Calculated properties

## C$_{6}$H$_{13}$NO$_{4}$ [P2/c]
r²SCAN+rVV10 results
V$_{zz}$ at the N nucleus: 0.116 ×10²¹ V/m²
nitrogen electric field gradient (EFG) asymmetry parameter: 0.87
N NQCC (absolute value): 0.057 MHz
highest nuclear quadrupole resonance frequency of nitrogen: 0.055 MHz